DFT results

GaAlP2 [P-4m2] | GFN1-xTB (tight binding) | volume of the conventional unit cell 87.66 Å³ | number of formula units Z 1
orthorhombic LiIrAs₂ [Pnnm, #58] | DFT-r2SCAN | unit cell volume (8 atoms) 122.3 Å³
monoclinic HfPt₄S₄Se₆ [C2/m, #12] | r2SCAN+D3(BJ) | volume of the unit cell (Z = 2) 637.3 Å³
trigonal Sn₄Si₃C [P3m1, #156] | DFT-PBE | volume of the conventional unit cell (8 atoms) 199.9 Å³ | volume per atom 24.99 Å³
monoclinic Fe₆Co₂PtNi₃ [Pm, #6] | SevenNet-0 (machine-learned potential) | cell volume 141.2 Å³ | number of atoms in the cell 12 | volume per atom 11.76 Å³
rhombohedral ordered CsSn₀.₅Ge₀.₅I₃ [R3m, #160] | PET-MAD-S 1.6 (machine-learned potential) | cell volume V (hexagonal axes, 60 atoms) 2763 Å³
triclinic C₂₂H₂₂N₂O₆ [P-1, #2] | r2SCAN+rVV10 | cell volume V (52 atoms) 463.3 Å³ | volume per atom 8.910 Å³
monoclinic Cu₂HgGeTeSe₃ [Cm, #8] | r2SCANh | volume of the conventional unit cell (Z = 2) 390.4 Å³
cubic LaPt₄Ag [F-43m, #216] | DFT-HSE06 | conventional cell volume 442.9 Å³ | number of formula units Z 4
trigonal CsTa₃O₆(SeO₃)₂ [P-3m1, #164] | r2SCAN+rVV10 | volume of the conventional unit cell (18 atoms) 276.1 Å³
rhombohedral NaMgBi [R-3m, #166] | DFT-r2SCAN | unit cell volume (hexagonal axes, Z = 6) 537.6 Å³
orthorhombic KAlZr₂O₆ [Amm2, #38] | DFT-PBE | cell volume V 372.6 Å³ | number of atoms in the cell 20 | volume per atom 18.63 Å³